Crystal; Symmetry; Theory; Result
Ra₂LuAg₅S₆; No. 12; DFT-r2SCAN; "Ag 4d orbital occupancy per atom 9.8; occupied Ag 4d band centre relative to the VBM -3.64 eV; Lu 5d orbital occupancy per atom 1.9; Lu 4f orbital occupancy per atom 14; occupied Lu 4f band centre relative to the VBM -4.85 eV; S 3p orbital occupancy per atom 5.1"
AgTlPo; No. 62; r2SCAN+rVV10; "Po 6p orbital occupancy per atom 4.4; occupied Po 6p band centre relative to the VBM -2.43 eV"
Ca₂Au₃Bi; No. 191; DFT-r2SCAN; "Au 5d orbital occupancy per atom 9.8; gold 5d band centre (filled states only, Fermi level at zero) -4.38 eV; Bi 6s orbital occupancy per atom 1.9; bismuth 6s band centre (filled states only, Fermi level at zero) -11.33 eV; Bi 6p orbital occupancy per atom 4.1; bismuth 6p band centre (filled states only, Fermi level at zero) -3.02 eV"
La2N2Se; C2/c; DFT-r2SCAN; "Se 4p orbital occupancy per atom 4.6; occupied Se 4p band centre relative to the VBM -3.16 eV"